[HSE06 + spin-orbit coupling] CaSb4Te7 (space group P-3m1): undoped conductivity over relaxation time (a, 300 K) = 0.035 ×10¹⁸ per Ω m s, undoped conductivity over relaxation time (a, 600 K) = 0.46 ×10¹⁸ per Ω m s, undoped conductivity over relaxation time (a, 900 K) = 1.4 ×10¹⁸ per Ω m s
[HSE06 + spin-orbit coupling] low-temperature monoclinic barium bismuthate (space group P2_1/c): undoped conductivity over relaxation time (600 K) = 0.033 ×10¹⁸ per Ω m s, undoped conductivity over relaxation time (900 K) = 0.41 ×10¹⁸ per Ω m s
[r2SCAN + spin-orbit coupling] anti-Ruddlesden-Popper Sr4P2O: undoped conductivity over relaxation time (900 K) = 0.00058 ×10¹⁸ per Ω m s
[HSE06 + spin-orbit coupling] SrTa2N4 (space group Cmcm): undoped conductivity over relaxation time (600 K) = 9.7e-05 ×10¹⁸ per Ω m s, undoped conductivity over relaxation time (900 K) = 0.0080 ×10¹⁸ per Ω m s
[HSE06 + spin-orbit coupling] Ba3Sb2P (space group P-62m): undoped conductivity over relaxation time (300 K) = 1.3e-05 ×10¹⁸ per Ω m s, undoped conductivity over relaxation time (600 K) = 0.016 ×10¹⁸ per Ω m s, undoped conductivity over relaxation time (900 K) = 0.23 ×10¹⁸ per Ω m s
[r2SCAN + spin-orbit coupling] germanium diselenide (GeSe2) (space group Ibam) (remark: The undoped crystal's own electrons and holes change the coefficient by 10 μV/K or more up to 10¹⁸ per cm³ at 900 K, and the second set's often at heavier doping and lower temperature too. Those values hang on the gap, and on giving electrons and holes the same relaxation time. r2SCAN usually makes a gap too narrow. HSE06 gives these bands a gap of 1.71 eV): undoped conductivity over relaxation time (600 K) = 8.2e-05 ×10¹⁸ per Ω m s, undoped conductivity over relaxation time (900 K) = 0.0067 ×10¹⁸ per Ω m s
[r2SCAN + spin-orbit coupling] GaAl2Te3 (space group C2/m): undoped conductivity over relaxation time (best conducting, 900 K) = 0.00076 ×10¹⁸ per Ω m s, undoped conductivity over relaxation time (second, 900 K) = 0.00058 ×10¹⁸ per Ω m s, undoped conductivity over relaxation time (third, 900 K) = 0.00046 ×10¹⁸ per Ω m s
[r2SCAN + spin-orbit coupling] ScInSe3 (space group Cmc21) (remark: The undoped crystal's own electrons and holes change the coefficient by 10 μV/K or more up to 10¹⁹ per cm³ at 900 K, and the second set's often at heavier doping and lower temperature too. Those values hang on the gap, and on giving electrons and holes the same relaxation time. r2SCAN usually makes a gap too narrow. HSE06 gives these bands a gap of 1.29 eV): undoped conductivity over relaxation time (a, 600 K) = 0.0016 ×10¹⁸ per Ω m s, undoped conductivity over relaxation time (a, 900 K) = 0.048 ×10¹⁸ per Ω m s, undoped conductivity over relaxation time (b, 600 K) = 0.0018 ×10¹⁸ per Ω m s, undoped conductivity over relaxation time (b, 900 K) = 0.039 ×10¹⁸ per Ω m s, undoped conductivity over relaxation time (c, 600 K) = 0.0029 ×10¹⁸ per Ω m s, undoped conductivity over relaxation time (c, 900 K) = 0.081 ×10¹⁸ per Ω m s
[HSE06 + spin-orbit coupling] Ba3Mg2Cu2P4 (space group P-3m1): undoped conductivity over relaxation time (600 K) = 0.0086 ×10¹⁸ per Ω m s, undoped conductivity over relaxation time (900 K) = 0.15 ×10¹⁸ per Ω m s
[r2SCAN + spin-orbit coupling] Zn3In2S6 (space group P3m1) (remark: The undoped crystal's own electrons and holes change the coefficient by 10 μV/K or more up to 10¹⁹ per cm³ at 600 K and up to 10¹⁹ at 900 K, and the second set's often at heavier doping and lower temperature too. Those values, of which some even have their sign reversed, hang on the gap, and on giving electrons and holes the same relaxation time. r2SCAN usually makes a gap too narrow. HSE06 gives these bands a gap of 0.74 eV): undoped conductivity over relaxation time (300 K) = 0.0032 ×10¹⁸ per Ω m s, undoped conductivity over relaxation time (600 K) = 0.16 ×10¹⁸ per Ω m s, undoped conductivity over relaxation time (900 K) = 0.70 ×10¹⁸ per Ω m s
[r2SCAN + spin-orbit coupling] La3Ga4Cl (space group I4/mcm) (remark: The undoped crystal's own electrons and holes change the coefficient by 10 μV/K or more up to 10²¹ per cm³ at 300 K, up to 10²¹ at 600 K and up to 10²¹ at 900 K, and the second set's often at heavier doping and lower temperature too. Those values, of which some even have their sign reversed, hang on the overlap, and on giving electrons and holes the same relaxation time. r2SCAN can close a real gap. HSE06 gives these bands no gap): undoped conductivity over relaxation time (300 K) = 140 ×10¹⁸ per Ω m s, undoped conductivity over relaxation time (600 K) = 130 ×10¹⁸ per Ω m s, undoped conductivity over relaxation time (900 K) = 130 ×10¹⁸ per Ω m s
[HSE06 + spin-orbit coupling] Ca2BiIrO8 (space group Cmmm) (remark: The electrons are so heavy that they may hop rather than move in bands, which the calculation assumes): undoped conductivity over relaxation time (600 K) = 0.00010 ×10¹⁸ per Ω m s, undoped conductivity over relaxation time (900 K) = 0.0087 ×10¹⁸ per Ω m s